| Formula | Symmetry | Case | Theory | Result |
|---|---|---|---|---|
| Au$_3$Cu | - | film with its surfaces parallel to the (0001) planes, ~12 Å thick ({0001} of the parent hexagonal lattice), outermost Au replaced by Zn | PBEsol | average nearest-neighbor distance ⟨d$_{NN}$⟩ 2.700 Å; distance between the outermost atomic planes 9.139 Å; separation between a replacement atom and the closest atom in the rest of the thin film 2.737 Å |
| Mg2CdS2Se | Cmc21 | (100) surface, 18.5 Å film | HSE06 | average nearest-neighbor distance ⟨d$_{NN}$⟩ 2.457 Å; film thickness (nucleus to nucleus) 16.93 Å; minimum interatomic distance 2.355 Å |
| Sr$_4$Sb$_2$O | I4mm | +2.4% equibiaxial strain in (001), other strain components zero | r2SCAN | average nearest-neighbor distance ⟨d$_{NN}$⟩ 2.894 Å; smallest first-neighbour distance of strontium 2.550 Å; longest Sr–neighbour distance in the first coordination sphere 3.926 Å |
| rutile vanadium(IV) oxide | - | shear strain of +4.5% between the [001] and [100] directions | r2SCAN | average nearest-neighbor distance ⟨d$_{NN}$⟩ 1.890 Å; smallest first-neighbour distance of oxygen 1.890 Å; longest O–neighbour distance in the first coordination sphere 1.930 Å |
| Ga$_5$P$_2$Sb$_3$ | Imm2 | in the In$_5$P$_2$Sb$_3$ lattice | r2SCAN | average nearest-neighbor distance ⟨d$_{NN}$⟩ 2.635 Å; mean distance d$_{avg}$ of the 4 nearest atoms from the Ga site 2.728 Å |
| NbCo$_2$Pb | Fm$\bar{3}$m | in the NbCo$_2$Sn lattice | r2SCAN | average nearest-neighbor distance ⟨d$_{NN}$⟩ 2.668 Å; mean distance d$_{avg}$ of the 8 nearest atoms from the Pb site 2.668 Å |